Simulation summary

AK13 predicts that antiferroelectric KCN has a calculated band gap of 6.61 eV.

r2SCAN+U gives Rb4U3Si4O17 (C2/m) a calculated band gap of 1.42 eV.

HSEsol predicts that the (100) surface of Cd5S2Se3 (I-4m2) (8.5 Å film) has a calculated band gap of 2.25 eV.

r2SCAN+rVV10 gives Ba2In4AsP3 (P3m1) a calculated band gap of 0.40 eV.